First-principles data

When ordered Mg0.5Hg0.5O (R-3m) is calculated with DFT-PBEsol, the elastic constant C13 is 57.43 GPa, the elastic constant C33 is 412.2 GPa, the elastic constant C44 is 5.17 GPa and the Poisson's ratio (Hill average) is 0.370.